CuCo2S4 (Fd-3m) by PET-OMat-S (machine-learned potential) -> unit cell volume 849.1 Å³, number of formula units Z 8
Mg2TeI2 (R3m) by HSE06+D3 -> unit cell volume (hexagonal axes, Z = 6) 876.6 Å³
Lu₂ScTe₃ (R3̄) by r2SCAN -> unit cell volume (hexagonal axes) 974.5 Å³, number of atoms in the cell 36
Cu₂STe (R3m) by PBEsol -> unit cell volume (hexagonal axes, 12 atoms) 241.5 Å³